Computed values

According to r²SCAN, tau-Ni21Ta2B6 has a states at the Fermi level per eV per atom of its element (Ta 5d) of 0.63, a states at the Fermi level per eV per atom of its element (Ni 3d) of 0.66 and a states at the Fermi level per eV per atom of its element (B 2p) of 0.25.
According to GGA-PBEsol, CdCa3O4 in Pmmm (-1.5% equibiaxial strain in (001), other strain components zero) has a static dielectric constant of 15.0.
According to LDA against the same mixture relaxed again, BaMg6Ge2 in P4/mmm (compare: mixture) has an energy in LDA above the mixture of its competing phases of 32 meV per atom.
According to r²SCAN, Ru2Y5O12 in C2/m has a rms displacement along one axis at 0 K (Y) of 0.034 Å, a rms displacement along one axis at 0 K (Ru) of 0.030 Å and a rms displacement along one axis at 0 K (O) of 0.054 Å.
According to r²SCAN, Mn2Cu6S5 in Cc (temperature: 300) has a share of the heat-carrying phonons' scattering that is by four-phonon collisions at 300 K by the Boltzmann equation in r2SCAN of 18.1 % and a free path beyond which half of the heat is carried at 300 K by the Boltzmann equation in r2SCAN of 20.4 nm.
According to r²SCAN, Ba3Cu2O6 in I4/mmm has a states at the Fermi level per eV per atom of its element (Ba 5d) of 0.018, a states at the Fermi level per eV per atom of its element (Cu 3d) of 0.31 and a states at the Fermi level per eV per atom of its element (O 2p) of 0.18.
According to r2SCAN+rVV10, PrNaTe2 in Fd-3m has a nearest neighbours (Pr–Te) of 3.20 Å and a nearest neighbours (Na–Te) of 3.24 Å.
At the r²SCAN level, Ga3RhSc in Pm-3m shows a permittivity at 633 nm (ε1) of 5.7 and a permittivity at 633 nm (ε2) of 21.
At the r²SCAN level, Al6CuPdBa2 in R-3m shows an electrons per atom (filled shells, Al 3p) of 2.4 and a band centre from the Fermi level (filled shells, Al 3p) of -3.00 eV.
At the r²SCAN level, La3Pt2Ge4 in C2/m shows a formation energy of -1.11 eV per atom.
According to r²SCAN, AgBaNaGeS4 in I-4 has a bulk over shear modulus of 2.40, a longitudinal sound speed of 4.09 km/s, a transverse sound speed of 2.12 km/s, a mean sound speed of 2.37 km/s, a Debye temperature of 243 K and a minimum lattice thermal conductivity of 0.55 W/(m K).
According to BEEF-vdW, CdTm2S4 in Fd-3m has a formation energy of -1.72 eV per atom.
At the r²SCAN level, amorphous Ni36Ir28Al20P16 (remark: a learned potential made the glass) shows a harmonic heat capacity (100 K) of 0.156 J/(g K), a harmonic heat capacity (150 K) of 0.207 J/(g K), a harmonic heat capacity (200 K) of 0.236 J/(g K), a harmonic heat capacity (250 K) of 0.253 J/(g K), a harmonic heat capacity (300 K) of 0.264 J/(g K) and a harmonic heat capacity (400 K) of 0.275 J/(g K).
At the r²SCAN level, Sn2Hf in I4/mcm shows a density of 8.900 g/cm³, a mean distance to the nearest neighbour of 2.999 Å, a lattice constant a of 7.197 Å, a lattice constant c of 5.993 Å and a mean distance from the Hf site to its 10 nearest neighbours of 3.000 Å.
According to r²SCAN, a neutral Y vacancy in Y3Pt2Ga9 in Immm (site 4i at 0 0 0.32, Y-rich) has a unrelaxed formation energy of 3.52 eV and a change of net moment of 0.0 μB.
At the r²SCAN level, Hf in dilute solid solution in CoMnP in Pnma (remark: it replaces Mn; with a chemical potential of -0.91 eV for the replaced atom) shows a heat of solution from its element of -1.52 eV.
At the r²SCAN level, PtNi in Cmcm shows a resistivity times mean free path along worst axis of 10.9 ×10⁻¹⁶ Ω m² and a spin polarisation of current of 38 %.
According to r2SCAN+rVV10 shifted to the HSE06 gap, Rb3Cs2Br3F2 in I4/mmm has a refractive index at long wavelengths of 1.56, an electronic permittivity of 2.44, a refractive index at 589 nm of 1.58, a birefringence at long wavelengths of 0.004, a birefringence at 589 nm of 0.005 and a Abbe number of 40.
According to r²SCAN, Ga4Rh2NiY in R-3m has a volume of 16.0 Å³ per atom.
At the r2SCAN+rVV10 level, a platinum(111)/rhenium(0001) stack shows a work of separation of 5.97 J/m², a shortest distance across of 2.71 Å and a contact potential of 0.763 eV.
According to LDA, ScAgS2 in P-421m has a bulk modulus of 88 GPa.
According to OFR2, RuBaN3 in Cmcm has a formation energy of -0.45 eV per atom.
At the r2SCAN+U+rVV10 level, MoKBr6 in C2/c shows a net magnetic moment of 0.12 μB per atom.
At the r2SCAN+rVV10 level, CH4CsN3 (cesium guanidinate) in Pnma shows a shear modulus of 12.1 GPa, a Young's modulus of 31.7 GPa, a Poisson ratio of 0.31, a density of 3.24 g/cm³, a hydrostatic bulk modulus of 28.2 GPa and a universal anisotropy index of 0.87.